Computed values

Q: What does GGA-PBE give for CsZn4As3 in P4/mmm?
A: The total magnetic moment is 0.00 μB per formula unit.

Task: estimate the GGA-PBE result for KCo₂Te₂ in I4/mmm.
Answer: total spin moment per formula unit 1.94 μB

Task: estimate the r²SCAN result for BaAlSn₃ in Pnma.
Answer: total magnetic moment 0.00 μB per formula unit

Q: What does PW91 give for PbVCSn in P3m1 (remark: another spin order may be lower)?
A: The total magnetic moment per formula unit is 1.61 μB.